Simulation summary

## cubic sodium selenoantimonate
GGA-PBEsol results
remark: doubtful
orientationally averaged electronic relative permittivity εr,∞: 6.530
directionally averaged long-wavelength refractive index: 2.555

## orthorhombic Si₂Se in Cmcm
r2SCAN+rVV10 results
bulk modulus: 40 GPa

## hexagonal Nb₄Au₃ in P6/mmm
MACE-MPA-0 (machine-learned potential) results
lowest Γ-point phonon frequency excluding acoustic modes (imaginary reported as negative): 46.71 cm-1

## orthorhombic AgCuRuO₄ in Imma
r²SCAN results
total magnetic moment per atom: 0.29 μB/atom